Computed values

chalcopyrite silver gallium telluride / r²SCANh / calculated smallest direct band-gap energy E_g,dir: 1.29 eV / crystal density: 5.88 g/cm^3 / signed distance to the hull of all other phases (positive above): -48 meV per atom [expt.: band gap 1.32 eV (chalcopyrite, 300 K), density 6.05 g/cm³ (chalcopyrite, X-ray)]
orthorhombic La2AuScTe5 (Cmc2_1) / HSE06 / calculated smallest direct band-gap energy E_g,dir: 0.45 eV / calculated band gap including spin-orbit coupling: 0.38 eV / calculated minimum direct band gap with spin-orbit coupling: 0.38 eV
trigonal Ba3CaP2N6 (P-3m1) / HSE06 / calculated smallest direct band-gap energy E_g,dir: 1.64 eV / calculated band gap including spin-orbit coupling: 1.65 eV
monoclinic CsRbCuF6 (C2) / HSE06 / calculated smallest direct band-gap energy E_g,dir: 2.02 eV
triclinic TlWH2Cl8 (P-1) / HSE06 / calculated smallest direct band-gap energy E_g,dir: 1.37 eV
monoclinic Ba2ZnSi2S7 (C2/c) / HSE06 / calculated smallest direct band-gap energy E_g,dir: 3.94 eV / calculated band gap including spin-orbit coupling: 3.90 eV
monoclinic Na5Co3F14 (P2_1/c) / r²SCAN+U / calculated smallest direct band-gap energy E_g,dir: 2.40 eV
tetragonal Ag4TiS4 (I-42m) / HSE06 / calculated smallest direct band-gap energy E_g,dir: 2.57 eV / calculated band gap including spin-orbit coupling: 2.15 eV
rhombohedral EuTi(BO3)2 (R-3) / HSE06 / calculated smallest direct band-gap energy E_g,dir: 0.94 eV
triclinic C15H6F3NO6S (P-1) / r²SCAN+rVV10 / calculated smallest direct band-gap energy E_g,dir: 2.92 eV
rhombohedral FrGeCl3 (R3m) / HSE06 / calculated smallest direct band-gap energy E_g,dir: 2.62 eV / calculated band gap including spin-orbit coupling: 2.54 eV / calculated minimum direct band gap with spin-orbit coupling: 2.54 eV
cubic LuCoTe (F-43m) / HSE06 / calculated smallest direct band-gap energy E_g,dir: 1.37 eV